Computed values

silica (C2); DFT (PBEsol); cell volume V (24 atoms): 412.3 Å³
NbW2Mo (Cmm2); PET-MAD-S 1.6 (machine-learned potential); cell volume: 131.1 Å³; number of atoms in the cell: 8; volume per atom: 16.39 Å³